At the DFT-r2SCAN level, VCo$_{2}$Sn$_{3}$ (Cmmm) (remark: another spin order may be lower) shows a total spin moment of 5.03 μB per formula unit.

According to DFT-PBEsol, VSe (Cmcm) has a total magnetic moment of 0.00 μB/formula unit.

According to r²SCAN+U, Ca$_{2}$CrHfO$_{6}$ (P2$_{1}$/c) has a total magnetic moment of 2.0 μB/formula unit.

According to r²SCAN+rVV10, CsSiBr$_{3}$ (R3m) has a magnetic moment per formula unit of 0.00 μB.